DFT results

Calculations on MgCd2GeTe2Se2 in P3m1 with a fit to the RPA's screening (on r2SCAN's bands) yield an inverse screening length of 1.12 Å⁻¹.
Calculations on β-GeSe2 in P21/c with a fit to the RPA's screening (on r2SCAN's bands) yield an inverse screening length of 1.14 Å⁻¹.
With a fit to the RPA's screening (on r2SCAN's bands), we obtain for BaZrSe3 in Pnma an inverse screening length of 1.21 Å⁻¹.
With a fit to the RPA's screening (on r2SCAN's bands), we obtain for RbNa2Ag3P2 in R-3m an inverse screening length of 1.16 Å⁻¹.
With a fit to the RPA's screening (on r2SCAN's bands), we obtain for defect chalcopyrite HgGa2S4 an inverse screening length of 1.25 Å⁻¹.